formula, symmetry, method, result
BaPdS2, Cmcm, r2SCAN+rVV10, 1D u_rms(Ba) at 0 K 0.043 Å; 1D u_rms(Pd) at 0 K 0.040 Å; 1D u_rms(S) at 0 K 0.053 Å
orthorhombic Pd3Te2, "Cmcm, orthorhombic", r2SCAN, 1D u_rms(Pd) at 0 K 0.044 Å; 1D u_rms(Te) at 0 K 0.039 Å
trigonal Ge3SiO8, "P3221, trigonal", r2SCAN, 1D u_rms(Ge) at 0 K 0.037 Å; 1D u_rms(Si) at 0 K 0.043 Å; 1D u_rms(O) at 0 K 0.061 Å
cubic Pd7Cu, "Fm-3m, cubic", r2SCAN, 1D u_rms(Pd) at 0 K 0.036 Å; 1D u_rms(Cu) at 0 K 0.046 Å
monoclinic Fe2PdO5, "C2/c, monoclinic", r2SCAN+U, 1D u_rms(Fe) at 0 K 0.039 Å; 1D u_rms(Pd) at 0 K 0.029 Å; 1D u_rms(O) at 0 K 0.054 Å
orthorhombic AgIn2SbTe2, "Cmc21, orthorhombic", r2SCAN+rVV10, 1D u_rms(Ag) at 0 K 0.053 Å; 1D u_rms(In) at 0 K 0.047 Å; 1D u_rms(Sb) at 0 K 0.044 Å; 1D u_rms(Te) at 0 K 0.043 Å
cubic BiRhS, "P213, cubic", r2SCAN, 1D u_rms(Bi) at 0 K 0.029 Å; 1D u_rms(Rh) at 0 K 0.033 Å; 1D u_rms(S) at 0 K 0.046 Å
rhombohedral TaVC2, "R-3m, rhombohedral", r2SCAN, 1D u_rms(Ta) at 0 K 0.026 Å; 1D u_rms(V) at 0 K 0.040 Å; 1D u_rms(C) at 0 K 0.049 Å
cubic Cr3Ga, "Pm-3n, cubic", r2SCAN, 1D u_rms(Cr) at 0 K 0.044 Å; 1D u_rms(Ga) at 0 K 0.040 Å
Gd6MoO12, R-3, r2SCAN, 1D u_rms(Gd) at 0 K 0.031 Å; 1D u_rms(Mo) at 0 K 0.031 Å; 1D u_rms(O) at 0 K 0.057 Å
monoclinic ZnCoF4, "P21/c, monoclinic", r2SCAN+U, 1D u_rms(Zn) at 0 K 0.042 Å; 1D u_rms(Co) at 0 K 0.041 Å; 1D u_rms(F) at 0 K 0.063 Å
monoclinic K2PaF7, "C2/c, monoclinic", r2SCAN, 1D u_rms(K) at 0 K 0.064 Å; 1D u_rms(Pa) at 0 K 0.031 Å; 1D u_rms(F) at 0 K 0.069 Å
monoclinic Ba3ZnIrO6, "C2/c, monoclinic", r2SCAN, 1D u_rms(Ba) at 0 K 0.036 Å; 1D u_rms(Zn) at 0 K 0.050 Å; 1D u_rms(Ir) at 0 K 0.027 Å; 1D u_rms(O) at 0 K 0.060 Å
rhombohedral Nb7Co6, "R-3m, rhombohedral", r2SCAN, 1D u_rms(Nb) at 0 K 0.036 Å; 1D u_rms(Co) at 0 K 0.040 Å
α-NaTiO(PO4), -, r2SCAN, 1D u_rms(Na) at 0 K 0.073 Å; 1D u_rms(Ti) at 0 K 0.040 Å; 1D u_rms(P) at 0 K 0.039 Å; 1D u_rms(O) at 0 K 0.056 Å
TmZn2, Imma, r2SCAN, 1D u_rms(Tm) at 0 K 0.035 Å; 1D u_rms(Zn) at 0 K 0.045 Å
orthorhombic CrSbS3, "Pnma, orthorhombic", r2SCAN+rVV10, 1D u_rms(Cr) at 0 K 0.042 Å; 1D u_rms(Sb) at 0 K 0.042 Å; 1D u_rms(S) at 0 K 0.050 Å
trigonal MnGeTeO6, "P-31c, trigonal", r2SCAN+U, 1D u_rms(Mn) at 0 K 0.045 Å; 1D u_rms(Ge) at 0 K 0.034 Å; 1D u_rms(Te) at 0 K 0.028 Å; 1D u_rms(O) at 0 K 0.052 Å
Na2ThF6, P321, r2SCAN, 1D u_rms(Na) at 0 K 0.075 Å; 1D u_rms(Th) at 0 K 0.030 Å; 1D u_rms(F) at 0 K 0.066 Å
monoclinic Ca4GeN4, "P21/c, monoclinic", r2SCAN, 1D u_rms(Ca) at 0 K 0.048 Å; 1D u_rms(Ge) at 0 K 0.035 Å; 1D u_rms(N) at 0 K 0.058 Å
orthorhombic CaVO3, Pnma, r2SCAN+U, 1D u_rms(Ca) at 0 K 0.049 Å; 1D u_rms(V) at 0 K 0.037 Å; 1D u_rms(O) at 0 K 0.056 Å
wurtzite-stannite Cu2CdSiS4, -, r2SCAN, 1D u_rms(Cu) at 0 K 0.053 Å; 1D u_rms(Cd) at 0 K 0.045 Å; 1D u_rms(Si) at 0 K 0.047 Å; 1D u_rms(S) at 0 K 0.050 Å
tetragonal BaAl4, "I4/mmm, tetragonal", r2SCAN, 1D u_rms(Ba) at 0 K 0.038 Å; 1D u_rms(Al) at 0 K 0.058 Å
tetragonal PtS, -, r2SCAN, 1D u_rms(Pt) at 0 K 0.030 Å; 1D u_rms(S) at 0 K 0.041 Å